Computed values

r2SCAN+U run on MnInO3 in P63/mmc finished: splitting between the top valence band and the next same-spin band = 0.00 eV
PBE0 run on rutile GeO2, (Sb_Ge + V_O) complex finished: metastable (+3/+2) level relative to the valence band maximum = 1.65 eV, metastable (+2/+1) level relative to the valence band maximum = 1.57 eV
r2SCAN+rVV10 run on Ba3Zn2Sb4 in No. 12 finished: density of states at the Fermi level with spin-orbit coupling = 0.09 per eV per atom
optB86b-vdW run on Sr2MgRh4Ge3 in No. 115, Ge_Rh^{0} defect (site 2 of 3), 30-atom cell finished: DOS near E_F (about ±0.4 eV) = 0.468 states/eV per atom
r2SCAN run on Hg2ZnO3 in No. 36 finished: single-crystal elastic constant C44 = 15.3 GPa, single-crystal elastic constant C55 = 12.3 GPa, single-crystal elastic constant C66 = 1.4 GPa
r2SCAN+U run on Cs3Mn4P12O36 in Cm finished: mean atoms-in-molecules (AIM) basin volume for Cs = 36.9 Å³, mean atoms-in-molecules (AIM) basin volume for Mn = 9.5 Å³, mean atoms-in-molecules (AIM) basin volume for P = 2.9 Å³, mean atoms-in-molecules (AIM) basin volume for O = 16.7 Å³
r2SCAN+rVV10 run on BaLa2Se4 in No. 62 finished: upper limit of the phonon spectrum = 209 1/cm, highest zone-center longitudinal optical phonon frequency = 209 1/cm, phonon band center = 114 1/cm, first-moment Debye temperature = 218 K, widest gap in the phonon density of states = 0 1/cm, ZPVE = 21.2 meV per atom
r2SCAN run on YZrMn4Ge4 in No. 123 finished: electric field gradient V_zz at Y = -0.67 ×10²¹ V/m², (V_xx − V_yy)/V_zz at the Y site = 0.00, electric field gradient V_zz at Zr = -2.98 ×10²¹ V/m², (V_xx − V_yy)/V_zz at the Zr site = 0.00, magnitude of the Zr quadrupole coupling constant = 12.7 MHz, highest NQR transition frequency for Zr = 3.80 MHz
r2SCAN + spin-orbit coupling run on spinel HgIn2S4, p-type transport (remark: The undoped crystal's own electrons and holes change the coefficient by 10 μV/K or more up to 10¹⁹ per cm³ at 900 K, and the second set's often at heavier doping and lower temperature too. Those values hang on the gap, and on giving electrons and holes the same relaxation time. r2SCAN usually makes a gap too narrow. HSE06 gives these bands a gap of 1.42 eV) finished: maximum power factor per unit relaxation time (PF/τ) at room temperature = 36 ×10¹⁰ W/(m K² s), maximum power factor per unit relaxation time (PF/τ) at 600 K = 47 ×10¹⁰ W/(m K² s), maximum power factor per unit relaxation time (PF/τ) at 900 K = 57 ×10¹⁰ W/(m K² s)
PBEsol run on Mg2Y3Sc in No. 123 finished: atomic volume = 26.9 Å³ per atom
r2SCAN run on GaCr3HfSe8 in R3m finished: averaged Ga self-IFC = 132 N/m, averaged Cr self-IFC = 159 N/m, averaged Hf self-IFC = 196 N/m, averaged Se self-IFC = 130 N/m
r2SCAN + spin-orbit coupling run on ordered HgSn0.5Si0.5P2 in No. 82 (remark: The undoped crystal's own electrons and holes change the coefficient by 10 μV/K or more up to 10¹⁸ per cm³ at 900 K, and the second set's often at heavier doping and lower temperature too. Those values hang on the gap, and on giving electrons and holes the same relaxation time. r2SCAN usually makes a gap too narrow. HSE06 gives these bands a gap of 1.17 eV) finished: ratio of a-axis electrical conductivity to relaxation time at 600 K without doping = 0.0024 ×10¹⁸ per Ω m s, ratio of a-axis electrical conductivity to relaxation time at 900 K without doping = 0.058 ×10¹⁸ per Ω m s, intrinsic electrical conductivity in the c direction divided by the relaxation time at 600 K = 0.0024 ×10¹⁸ per Ω m s, intrinsic electrical conductivity in the c direction divided by the relaxation time at 900 K = 0.056 ×10¹⁸ per Ω m s
r2SCAN run on La2Mg6Ge3 in No. 189 finished: La 5d PDOS at E_F (states/eV/La atom) = 0.26, La 4f PDOS at E_F (states/eV/La atom) = 0.033, Ge 4s PDOS at E_F (states/eV/Ge atom) = 0.009, Ge 4p PDOS at E_F (states/eV/Ge atom) = 0.070
r2SCAN run on Ir5Sn7 in No. 107 (remark: without LO-TO splitting) finished: maximum zone-center phonon frequency (no LO-TO splitting) = 225 1/cm
r2SCAN run on Sr2MgRhO5 in No. 36 finished: electric field gradient V_zz at Mg = 2.31 ×10²¹ V/m², (V_xx − V_yy)/V_zz at the Mg site = 0.37, magnitude of the Mg quadrupole coupling constant = 11.1 MHz, highest NQR transition frequency for Mg = 3.25 MHz, electric field gradient V_zz at Rh = -8.22 ×10²¹ V/m², (V_xx − V_yy)/V_zz at the Rh site = 0.78
r2SCAN+rVV10 with HSE06 band edges run on ordered AgIn0.5Al0.5Se2 in No. 82, N_Se defect finished: no. of unpaired e⁻ (charge 0) = 1, no. of unpaired e⁻ (charge -1) = 0.00
r2SCAN shifted to the HSE06 gap run on NaCrSe2 in No. 166 finished: ordinary index n_o at 589 nm (E ⊥ c) = 3.76, refractive index n in the crystallographic c direction at λ = 589 nm = 3.10
r2SCAN run on Pt2RhGe in Fmmm finished: mean atoms-in-molecules (AIM) basin volume for Pt = 16.8 Å³, mean atoms-in-molecules (AIM) basin volume for Rh = 14.3 Å³, mean atoms-in-molecules (AIM) basin volume for Ge = 11.2 Å³
LDA run on CsGaSe2 in No. 71, at 8 GPa finished: atomic volume = 24.6 Å³ per atom
HSE06 run on PuCl4F in No. 87 finished: calculated smallest direct gap = 2.19 eV
r2SCAN run on ZrTi2H4 in No. 227 finished: Im ε_inter at ħω = 3 eV = 7.8, Im ε_inter at ħω = 5 eV = 3.2
r2SCAN+rVV10 with HSE06 band edges run on WSeS in No. 164, Pm_W defect (remark: further charges may be stable) finished: full width at half maximum of the emission band at room temperature for electron capture at charge 0 = 0.15 eV
r2SCAN run on Li8NbO6 in No. 2 finished: m_h at 45° to the (001) plane normal = 8.8 mₑ, effective hole mass at 26 degrees from the direction perpendicular to the a–c plane = 16 mₑ
r2SCAN+rVV10 run on zinc(0001)/N-terminated ε-Fe2N-structured ditantalum nitride (−12−11) interface finished: ideal work of separation = 2.12 J m-2, wetting angle θ = 0 °, interfacial distance = 1.44 Å
r2SCAN+rVV10 run on 1T-PtS2 in No. 164, at 300 K finished: median group velocity of heat-carrying phonons along the direction of lowest thermal conductivity = 0.77 km s⁻¹, median heat-carrier lifetime in the least thermally conductive direction = 58 ps
r2SCAN run on Zn2TaN3 in No. 36 finished: equilibrium crystal shape (ECS) flatness = 1.28, mean surface energy of the equilibrium morphology = 1.54 J m-2
PBEsol run on CdGa2O4 in P-42m finished: electron effective mass m* = 0.23 mₑ
r2SCAN+rVV10 run on Bi3Te4 in No. 12 finished: number of electrons in occupied 6s states per Bi atom = 2.0, E_F-referenced center of mass of the occupied Bi 6s partial DOS = -11.52 eV, number of electrons in occupied 6p states per Bi atom = 2.7, number of electrons in occupied 5s states per Te atom = 1.9, E_F-referenced center of mass of the occupied Te 5s partial DOS = -11.52 eV, number of electrons in occupied 5p states per Te atom = 4.3
PBEsol run on CsK3AuCl3 in No. 221, +3% biaxial strain in the (111) plane, other dimensions held finished: lowest optical phonon frequency at Γ (imaginary shown as negative) = 23.85 1/cm, ⟨ε_∞⟩ = 2.651, n_avg (long-wavelength limit, mean over directions) = 1.628, optical anisotropy Δn (n_e − n_o) = -0.003
HSE06 run on Tl3Pr2TmTe6 in No. 12 (remark: 4f levels left out) finished: calculated smallest direct gap = 1.62 eV, calculated band gap with SOC = 0.82 eV, calculated minimum direct band gap with spin-orbit coupling = 1.43 eV
r2SCAN + spin-orbit coupling run on C21H16OS in No. 2 finished: VB spin splitting = 0.00 meV, α (VB spin splitting) = 0.00 eV Å, conduction band spin-splitting energy = 0.00 meV, conduction band spin splitting parameter α_c = 0.00 eV Å
r2SCAN run on BaCd2(AsO4)2 in No. 148 finished: electric field gradient V_zz at Ba = -2.25 ×10²¹ V/m², (V_xx − V_yy)/V_zz at the Ba site = 0.00, magnitude of the Ba quadrupole coupling constant = 12.9 MHz, highest NQR transition frequency for Ba = 6.43 MHz, electric field gradient V_zz at Cd = 1.28 ×10²¹ V/m², (V_xx − V_yy)/V_zz at the Cd site = 0.00